r²SCAN+rVV10 predicts that a-(SiO2)0.75(MgO)0.25 (remark: a learned potential made the glass; this method failed its lab check; its conductivities tend to be low) has a Allen-Feldman thermal conductivity (100 K) of 0.479 W/(m K), a Allen-Feldman thermal conductivity (150 K) of 0.676 W/(m K), a Allen-Feldman thermal conductivity (200 K) of 0.812 W/(m K), a Allen-Feldman thermal conductivity (250 K) of 0.908 W/(m K), a Allen-Feldman thermal conductivity (400 K) of 1.07 W/(m K) and a Allen-Feldman thermal conductivity (500 K) of 1.13 W/(m K).

PET-OMat-S (machine-learned potential) predicts that tetragonal BeCd4Te5 in I-4 has a volume of 33.0 Å³ per atom.

r²SCAN+rVV10 predicts that tetragonal AuGaSe2 in P42/m (at 300 K) has a lattice thermal conductivity (a) of 1.6 W/(m K), a lattice thermal conductivity (b) of 1.6 W/(m K) and a lattice thermal conductivity (c) of 4.1 W/(m K).

r²SCAN+SOC predicts that Na2PtS2 in Cmc21 (remark: The undoped crystal's own electrons and holes change the coefficient by 10 μV/K or more up to 10¹⁸ per cm³ at 900 K, and the second set's often at heavier doping and lower temperature too. Those values hang on the gap, and on giving electrons and holes the same relaxation time. r2SCAN usually makes a gap too narrow. HSE06 gives these bands a gap of 2.26 eV) has a undoped Seebeck coefficient (900 K) of -393 μV/K.

r²SCAN gives hexagonal Ba3Ru(CN)3 in P63/m an interband ε2 (3 eV) of 8.1 and an interband ε2 (5 eV) of 2.6.

r²SCAN gives tetragonal Ag2AlBS4 in I-4 an elastic constant (C11) of 113 GPa, an elastic constant (C12) of 69.1 GPa, an elastic constant (C13) of 71.6 GPa, an elastic constant (C33) of 99.0 GPa, an elastic constant (C44) of 21.9 GPa and an elastic constant (C66) of 37.4 GPa.

r²SCAN gives kesterite Ag2ZnSnTe4 a rms displacement along one axis (Zn, 0 K) of 5.2 pm, a rms displacement along one axis (Zn, 300 K) of 14.3 pm, a rms displacement along one axis (Ag, 0 K) of 5.4 pm, a rms displacement along one axis (Ag, 300 K) of 17.6 pm, a rms displacement along one axis (Sn, 0 K) of 4.1 pm and a rms displacement along one axis (Sn, 300 K) of 11.9 pm.

r²SCAN+rVV10 predicts that CuAu-ordered InGaSb2 has a vibrational free energy (50 K) of 23 meV/atom, a vibrational free energy (100 K) of 17 meV/atom, a vibrational free energy (200 K) of -9 meV/atom, a vibrational free energy (298 K) of -46 meV/atom, a vibrational free energy (600 K) of -204 meV/atom and a vibrational free energy (1000 K) of -472 meV/atom.

r²SCAN with HSE06 band edges gives a F substitutional on S (F_S) in wurtzstannite Cu2ZnGeS4 (site 2a at 0 0.34 0.87) a transition level above valence band (+1/-1) of 0.85 eV and a transition level below conduction band (+1/-1) of 0.92 eV.

r²SCAN+U predicts that triclinic Sr2CrPuO6 in P-1 has an electrons per atom (filled shells, O 2p) of 4.9 and a band centre from the valence band top (filled shells, O 2p) of -2.93 eV.

r²SCAN+U gives CoMn2O4 in I41/amd a bulk modulus of 155 GPa.

r²SCAN+SOC gives hole-type charge carriers in tetragonal Ca4Bi2Te in I-42d (remark: The undoped crystal's own electrons and holes change the coefficient by 10 μV/K or more up to 10¹⁸ per cm³ at 900 K, and the second set's often at heavier doping and lower temperature too. Those values hang on the gap, and on giving electrons and holes the same relaxation time. r2SCAN usually makes a gap too narrow. HSE06 gives these bands a gap of 1.19 eV) a highest power factor over relaxation time (300 K) of 3.0 ×10¹⁰ W/(m K² s), a highest power factor over relaxation time (600 K) of 9.3 ×10¹⁰ W/(m K² s) and a highest power factor over relaxation time (900 K) of 16 ×10¹⁰ W/(m K² s).